DFT results

β-silicon nitride by PET-OMAD-S (machine-learned potential) -> unit cell volume (14 atoms) 146.9 Å³
ZnAl2GeN4 (Pm, monoclinic) by PET-MAD-S 1.6 (machine-learned potential) -> unit cell volume 87.24 Å³, number of formula units Z 1
Ca2MgSe3 (Cc, monoclinic) by r2SCAN-L -> unit cell volume (Z = 4) 757.3 Å³, volume per atom 31.56 Å³
Cu2CdGeTeSe3 (Cm, monoclinic) by r2SCAN meta-GGA -> unit cell volume 390.6 Å³, number of formula units Z 2, volume per atom 24.41 Å³
Nb2CuSi2 (P4/mbm, tetragonal) by r2SCAN+rVV10 -> unit cell volume 146.3 Å³, number of atoms in the cell 10, volume per atom 14.63 Å³
Zr2WGe2 (P4/mbm, tetragonal) by r2SCAN meta-GGA -> unit cell volume 177.7 Å³, number of formula units Z 2, volume per atom 17.77 Å³
GaCrSiO5 (P-1, triclinic) by r2SCAN meta-GGA -> unit cell volume 321.3 Å³, number of formula units Z 4
Ba2TeS5 (Cmm2, orthorhombic) by r2SCAN meta-GGA -> unit cell volume 423.6 Å³, number of formula units Z 2, volume per atom 26.47 Å³
Sr7Ru12O36(O2)2 (P1, triclinic) by r2SCAN meta-GGA -> unit cell volume 827.8 Å³, number of atoms in the cell 59
BiAuO2 (Pnma) by r2SCAN meta-GGA -> unit cell volume (Z = 4) 286.9 Å³, volume per atom 17.93 Å³
Cd2Zn3S5 (R3m) by DFT (PBEsol) -> unit cell volume (hexagonal axes) 639.8 Å³, number of formula units Z 3
Sn2SSe3 (P-3m1) by r2SCAN+D3(BJ) -> unit cell volume (12 atoms) 305.1 Å³